Computed values

We ran r2SCAN meta-GGA on Ba6RhAgAu (space group P-31c) and found that its intraband plasma frequency is 2.04 eV, its RMS Fermi velocity is 3.53 ×10⁵ m/s, its ρ_0λ product is 44.0 ×10⁻¹⁶ Ω m², its ħω_p,min is 2.02 eV, its ħω_p (max) is 2.10 eV and its ρ_0λ along the best axis is 39.9 ×10⁻¹⁶ Ω m².
We ran r2SCAN meta-GGA on Sc5Hf3N8 (space group R-3m) and found that its intraband plasma frequency is 6.22 eV, its RMS Fermi velocity is 9.71 ×10⁵ m/s, its ρ_0λ product is 12.5 ×10⁻¹⁶ Ω m², its ħω_p,min is 6.22 eV, its ħω_p (max) is 6.22 eV and its ρ_0λ along the best axis is 12.5 ×10⁻¹⁶ Ω m².